Calculated properties

Crystal; Symmetry; System; Functional; Result
Sr6AlIr2O12; C2/m; -; r2SCAN; "4d-projected local density of states at the Fermi level per eV per strontium atom 0.010; 3p-projected local density of states at the Fermi level per eV per aluminum atom 0.002; 5d-projected local density of states at the Fermi level per eV per iridium atom 0.33; 2p-projected local density of states at the Fermi level per eV per oxygen atom 0.036"
Ga2STe; P6_3mc; atomically thin sheet, 4 layers; rVV10; cleavage energy 0.37 J/m²